Computed values

[r2SCAN+U] NiCuF₄ (space group P2₁/c, No. 14): unit-cell volume (12 atoms) = 134.4 Å³
[HSE06+D3(BJ)] Sn₂Hf₂Se₅S₃ (space group Cm, No. 8): unit-cell volume = 563.4 Å³, number of formula units Z = 2, volume per atom = 23.47 Å³
[r²SCAN] cesium iodate (space group R3m, No. 160): unit-cell volume (hexagonal axes, Z = 3) = 309.4 Å³
[PET-MAD-S 1.6 (machine-learned potential)] InNi₂ (space group Pnma, No. 62): unit-cell volume (12 atoms) = 161.9 Å³
[r²SCAN] Nb4RuRh3Ge4 (space group P-43m): unit-cell volume = 210.4 Å³, number of formula units Z = 1
[PET-MAD-S 1.6 (machine-learned potential)] TiCdCu₂Se₄ (space group Amm2, No. 38): unit-cell volume = 374.2 Å³, number of atoms in the cell = 16, volume per atom = 23.39 Å³
[r2SCAN, at 300 K with vibrations] fluorite thoria: unit-cell volume = 177.6 Å³, number of formula units Z = 4
[r2SCANh] Ta₁₆ScBa₇O₄₈ (space group P3̄1m, No. 162): unit-cell volume = 1096 Å³, number of atoms in the cell = 72, volume per atom = 15.22 Å³
[r2SCAN0] GaInN₂ (space group R3̄m, No. 166): unit-cell volume (hexagonal axes) = 129.1 Å³, number of formula units Z = 3
[GGA-PBEsol] Ag₂CaO₄ (space group I4₁/a, No. 88): unit-cell volume = 349.9 Å³, number of atoms in the cell = 28
[SevenNet-l3i5+D3(BJ) (machine-learned potential)] InBrCl₂ (space group P1, No. 1): unit-cell volume (8 atoms) = 228.3 Å³, volume per atom = 28.54 Å³
[HISS] L11 NiCu (space group R3̄m, No. 166) (remark: doubtful): unit-cell volume (hexagonal axes) = 70.48 Å³, number of formula units Z = 3
[r²SCAN] VMoRu (space group P4/nmm): unit-cell volume = 85.20 Å³, number of atoms in the cell = 6
[GGA-PBEsol] Ca₄CsP₂As (space group P4/mmm, No. 123): unit-cell volume (8 atoms) = 270.5 Å³, volume per atom = 33.81 Å³
[r²SCAN] zinc cyanamide (space group Cmc2₁, No. 36): unit-cell volume = 209.3 Å³, number of atoms in the cell = 16
[r²SCAN] iron(II) tantalate (space group C2/m, No. 12): unit-cell volume = 221.8 Å³, number of formula units Z = 2
[r2SCAN+rVV10] caesium tetrafluoroborate (space group I4̄2m, No. 121): unit-cell volume = 240.0 Å³, number of atoms in the cell = 12, volume per atom = 20.00 Å³
[B3LYP] MoNa₃O₄Cl (space group P4/nmm, No. 129): unit-cell volume = 306.7 Å³, number of formula units Z = 2
[MACE-MPA-0 (machine-learned potential)] Ti3Co3SiGe2 (space group P-6): unit-cell volume = 121.9 Å³, number of formula units Z = 1, volume per atom = 13.54 Å³
[PET-OMat-S+D3(BJ) (machine-learned potential)] Cs2NaInCl6 (space group Fm-3m): unit-cell volume = 1184 Å³, number of formula units Z = 4
[r²SCAN] Cu₂La₃O₇ (space group I4/mmm, No. 139): unit-cell volume = 301.5 Å³, number of atoms in the cell = 24
[GGA-PBEsol] Ir₂Ca₅ICl (space group I4/mcm, No. 140): unit-cell volume (Z = 4) = 954.4 Å³
[HSE] AlRuTi₂ (space group Immm, No. 71): unit-cell volume = 121.1 Å³, number of atoms in the cell = 8
[r²SCAN] Ga₄In₂N₄SbAs (space group C2, No. 5): unit-cell volume = 451.9 Å³, number of atoms in the cell = 24